{"compound": "Ti3TaGe2", "space_group": "P-3m1", "method": "r²SCAN", "unit cell volume (Z = 1) [Å³]": 94.90}
{"compound": "PdPt3S4", "space_group": "P42/m", "method": "r²SCAN", "unit cell volume (16 atoms) [Å³]": 274.6, "volume per atom [Å³]": 17.16}